Simulation summary

trigonal InThMo₂N₅ (P3)
functional: r²SCAN
mass density: 8.87 g/cm³
energy above the convex hull of competing phases: 126 meV/atom
E_coh per atom: 5.58 eV per atom
Fermi-level density of states: 0.11 per eV per atom

amorphous W80Mo20
functional: r²SCAN
remark: a learned potential made the glass; some cells are partly ordered
ρ: 16.8 g/cm³

cubic BaSrHfSnO₆ (F4̄3m)
functional: r2SCAN+rVV10
mass density: 7.39 g/cm³
energy above the convex hull of competing phases: 20 meV/atom
E_coh per atom: 6.27 eV per atom

a-Bi₂O₃–HfO₂–Ta₂O₅ (46.8 mol% Bi₂O₃, 38.7 mol% HfO₂, 14.5 mol% Ta₂O₅)
functional: r2SCAN+rVV10
remark: a learned potential made the glass
ρ: 8.69 g/cm³

reedmergnerite (NaSi₃BO₈)
functional: r2SCAN+rVV10
mass density: 2.82 g/cm³
energy above the convex hull of competing phases: 0 meV/atom
E_coh per atom: 6.34 eV per atom
observed: density = 2.78 g/cm³ (reedmergnerite, measured specific gravity)

a-Si₀.₇₁Sr₀.₂₉O₀.₅₄N₀.₇₈
functional: r2SCAN+rVV10
remark: a learned potential made the glass
ρ: 3.419 g/cm³
elastic modulus: 116.332 GPa
mean coordination of the cations: 4.866
avg. bond length: 2.118 Å
energy of formation ΔEf: -1.957 eV per atom

tetragonal V₂O₅ (P4/n)
functional: r²SCAN
mass density: 3.37 g/cm³
energy above the convex hull of competing phases: 32 meV/atom
E_coh per atom: 5.79 eV per atom
observed: V2O5 (orthorhombic, Pmmn): cohesive energy = 3802 kJ/mol (atomization energy at 0 K); V2O5 (shcherbinaite, Pmmn): density = 3.36 g/cm³ (synthetic)

monoclinic BaSrCrO₄ (P2₁/m)
functional: r2SCAN+U
mass density: 4.77 g/cm³

PbHo2O2 (I4/mmm)
functional: HSE06
mass density: 9.31 g/cm³
energy above the convex hull of competing phases: -37 meV/atom

TcCo3Si4 (R3)
functional: r²SCAN
mass density: 6.96 g/cm³
E_coh per atom: 5.34 eV per atom
Fermi-level density of states: 0.07 per eV per atom

tetragonal ScNi₄As₂ (P4₂/mnm)
functional: r²SCAN
mass density: 7.75 g/cm³
energy above the convex hull of competing phases: -19 meV/atom
E_coh per atom: 4.66 eV per atom
Fermi-level density of states: 0.63 per eV per atom

hexagonal NbPtMo₂S₈ (P6̄m2)
functional: rVV10
mass density: 5.278 g/cm³
average nearest-neighbor distance ⟨dNN⟩: 2.465 Å
length of lattice vector a: 3.306 Å
unit cell dimension c: 24.47 Å
mean bond length between the Nb site and its 6 nearest neighbours: 2.489 Å